When In2Ga2N3As (space group Cm, no. 8) is calculated with AM05, the average DOS within approximately ±0.2 eV of the Fermi level is 0.114 states/eV per atom.
When BiZnO2F (space group P4mm) is calculated with r2SCAN meta-GGA, the 6s-projected electron count per Bi site in the occupied bands is 1.7, the centre of gravity of the occupied Bi 6s states with respect to the top of the valence band is -8.94 eV, the 6p-projected electron count per Bi site in the occupied bands is 1.4, the centre of gravity of the occupied Bi 6p states with respect to the top of the valence band is -3.95 eV, the 3d-projected electron count per Zn site in the occupied bands is 9.9 and the centre of gravity of the occupied Zn 3d states with respect to the top of the valence band is -4.83 eV.
When interstitial germanium diffusion in zinc-blende ZnS (q=+2) is calculated with HSE06 hybrid DFT (remark: The lowest form's or the saddle's largest moves, in the smaller cell and then in HSE06, add up to over 0.8 Å, so HSE06's value is less sure), the migration barrier for 3D diffusion is 0.48 eV.
We ran r2SCAN meta-GGA on CoVP2 (space group Pmc21, no. 26) and found that its plasma energy is 1.62 eV, its v_F,rms is 2.09 ×10⁵ m/s, its plasma frequency along the direction where it is lowest is 1.40 eV and its largest intraband plasma frequency is 1.97 eV.